## monoclinic U₂YRb₃Se₆ (space group C2/m)
r2SCAN+rVV10 results
volume: 31.6 A^3/atom

## hexagonal Bi₄Sn₂Ti₁₂KSb₈ (space group P6/mmm)
r2SCAN results
volume: 24.6 A^3/atom

## monoclinic Ca₃TeO₆ (space group P2₁/c)
r2SCAN results
volume: 13.0 A^3/atom

## Nb4Mo8IrRh3 (space group Cm), -3% biaxial strain in the (001) plane
HSE06 results
volume: 15.0 A^3/atom

## rhombohedral Al₃Cu₂ (space group R3̄m)
r2SCAN results
volume: 13.9 A^3/atom

## orthorhombic FeSb (space group Pmma)
r2SCAN+rVV10 results
volume: 19.6 A^3/atom

## monoclinic AlFrP₂S₇ (space group C2)
r2SCAN+rVV10 results
volume: 25.4 A^3/atom

## orthorhombic Ti₂ZrBa₃O₉ (space group Cmmm), P = 6 GPa
WC results
volume: 12.9 A^3/atom

## orthorhombic Ni₂Ge (space group Pmmn)
AM05 results
volume: 11.6 A^3/atom

## AgHgAl2O4 (space group P-6m2)
N12 results
volume: 11.4 A^3/atom

## triclinic PuNpK₂Br₈ (space group P1̄)
r2SCAN+rVV10 results
volume: 37.2 A^3/atom

## monoclinic Ti₄N₃SO (space group Cm)
PET-OMat-S (machine-learned potential) results
volume: 12.0 A^3/atom

## rhombohedral ordered CuSe₀.₂S₀.₈ (space group R3̄m)
r2SCAN+rVV10 results
volume: 17.4 A^3/atom

## tetragonal Mg₂Ba₂P₂O (space group I4/mmm)
PBEsol results
volume: 21.8 A^3/atom

## tetragonal MnRb₃F₅ (space group I4/mcm)
r2SCAN+U results
volume: 19.5 A^3/atom

## tetragonal InZnAgMn (space group P4mm), -2.25% strain applied along the [110] axis
r2SCAN results
volume: 16.8 A^3/atom